Computed values

r2SCAN + SOC gives negative charge carriers (e⁻) in trigonal Ca2BaP2 in P-3m1 a peak thermoelectric power factor per relaxation time at room temperature of 11 ×10¹⁰ W/(m K² s), a peak thermoelectric power factor per relaxation time at 600 K of 29 ×10¹⁰ W/(m K² s) and a peak thermoelectric power factor per relaxation time at 900 K of 48 ×10¹⁰ W/(m K² s).
HSE06 + SOC predicts that hole carriers in monoclinic scandium oxide fluoride in P2_1/c has a peak thermoelectric power factor per relaxation time at room temperature of 27 ×10¹⁰ W/(m K² s), a peak thermoelectric power factor per relaxation time at 600 K of 46 ×10¹⁰ W/(m K² s) and a peak thermoelectric power factor per relaxation time at 900 K of 52 ×10¹⁰ W/(m K² s).
HSE06 + SOC predicts that negative charge carriers (e⁻) in monoclinic BeZnS2 in Cm has a peak thermoelectric power factor per relaxation time at room temperature of 9.0 ×10¹⁰ W/(m K² s), a peak thermoelectric power factor per relaxation time at 600 K of 26 ×10¹⁰ W/(m K² s) and a peak thermoelectric power factor per relaxation time at 900 K of 46 ×10¹⁰ W/(m K² s).
r2SCAN + SOC predicts that electrons in thortveitite (Sc2Si2O7) in C2/m has a peak thermoelectric power factor per relaxation time at room temperature of 5.6 ×10¹⁰ W/(m K² s), a peak thermoelectric power factor per relaxation time at 600 K of 14 ×10¹⁰ W/(m K² s) and a peak thermoelectric power factor per relaxation time at 900 K of 19 ×10¹⁰ W/(m K² s).
r2SCAN + SOC predicts that negative charge carriers (e⁻) in monoclinic YSb3S6 in P2_1/m (remark: The undoped crystal's own electrons and holes change the coefficient by 10 μV/K or more up to 10¹⁸ per cm³ at 900 K, and the second set's often at heavier doping and lower temperature too. Those values hang on the gap, and on giving electrons and holes the same relaxation time. r2SCAN usually makes a gap too narrow. HSE06 gives these bands a gap of 1.49 eV) has a peak thermoelectric power factor per relaxation time at room temperature of 5.5 ×10¹⁰ W/(m K² s), a peak thermoelectric power factor per relaxation time at 600 K of 10 ×10¹⁰ W/(m K² s) and a peak thermoelectric power factor per relaxation time at 900 K of 14 ×10¹⁰ W/(m K² s).
r2SCAN + SOC gives negative charge carriers (e⁻) in trigonal SrBa2S3 in P-3m1 a peak thermoelectric power factor per relaxation time at room temperature of 11 ×10¹⁰ W/(m K² s), a peak thermoelectric power factor per relaxation time at 600 K of 29 ×10¹⁰ W/(m K² s) and a peak thermoelectric power factor per relaxation time at 900 K of 50 ×10¹⁰ W/(m K² s).
r2SCAN + SOC gives negative charge carriers (e⁻) in hexagonal ZnBaOTe in P6_3mc a peak thermoelectric power factor per relaxation time at room temperature of 12 ×10¹⁰ W/(m K² s), a peak thermoelectric power factor per relaxation time at 600 K of 40 ×10¹⁰ W/(m K² s) and a peak thermoelectric power factor per relaxation time at 900 K of 74 ×10¹⁰ W/(m K² s).
r2SCAN + SOC predicts that hole carriers in monoclinic TiSrBaS4 in P2_1/m has a peak thermoelectric power factor per relaxation time at room temperature of 14 ×10¹⁰ W/(m K² s), a peak thermoelectric power factor per relaxation time at 600 K of 26 ×10¹⁰ W/(m K² s) and a peak thermoelectric power factor per relaxation time at 900 K of 32 ×10¹⁰ W/(m K² s).
r2SCAN + SOC predicts that hole carriers in rhombohedral CdMgSe2 in R3m has a maximum S²σ/τ at room temperature for abs(S) ≥ 100 μV/K of 6.7 ×10¹⁰ W/(m K² s).
HSE06 + SOC predicts that negative charge carriers (e⁻) in trigonal indium sesquiselenide in P-3m1 has a peak thermoelectric power factor per relaxation time at room temperature of 7.2 ×10¹⁰ W/(m K² s), a peak thermoelectric power factor per relaxation time at 600 K of 20 ×10¹⁰ W/(m K² s) and a peak thermoelectric power factor per relaxation time at 900 K of 35 ×10¹⁰ W/(m K² s).
r2SCAN + SOC gives hole carriers in monoclinic Cs2GeSe4 in C2/m a peak thermoelectric power factor per relaxation time at room temperature of 8.9 ×10¹⁰ W/(m K² s), a peak thermoelectric power factor per relaxation time at 600 K of 16 ×10¹⁰ W/(m K² s) and a peak thermoelectric power factor per relaxation time at 900 K of 18 ×10¹⁰ W/(m K² s).
HSE06 + SOC predicts that holes in Cd2Si2As3P in C2 has a maximum S²σ/τ at room temperature for abs(S) ≥ 100 μV/K of 6.4 ×10¹⁰ W/(m K² s).
HSE06 + SOC predicts that hole carriers in monoclinic Ag3CsSe2 in C2/m has a peak thermoelectric power factor per relaxation time at room temperature of 9.8 ×10¹⁰ W/(m K² s) and a peak thermoelectric power factor per relaxation time at 600 K of 18 ×10¹⁰ W/(m K² s).
r2SCAN + SOC predicts that hole carriers in monoclinic BiLaCaSrO6 in Pc (remark: The holes are so heavy that they may hop rather than move in bands, which the calculation assumes) has a peak thermoelectric power factor per relaxation time at room temperature of 12 ×10¹⁰ W/(m K² s) and a peak thermoelectric power factor per relaxation time at 600 K of 14 ×10¹⁰ W/(m K² s).
HSE06 + SOC predicts that hole carriers in triclinic GaCuCOCl4 in P-1 (remark: The holes are so heavy that they may hop rather than move in bands, which the calculation assumes) has a peak thermoelectric power factor per relaxation time at room temperature of 4.6 ×10¹⁰ W/(m K² s), a peak thermoelectric power factor per relaxation time at 600 K of 4.8 ×10¹⁰ W/(m K² s) and a peak thermoelectric power factor per relaxation time at 900 K of 4.9 ×10¹⁰ W/(m K² s).
HSE06 + SOC gives negative charge carriers (e⁻) in tetragonal C16H24AgKN4O12 in I4/m (remark: The electrons are so heavy that they may hop rather than move in bands, which the calculation assumes) a peak thermoelectric power factor per relaxation time at room temperature of 0.057 ×10¹⁰ W/(m K² s), a peak thermoelectric power factor per relaxation time at 600 K of 0.029 ×10¹⁰ W/(m K² s) and a peak thermoelectric power factor per relaxation time at 900 K of 0.019 ×10¹⁰ W/(m K² s).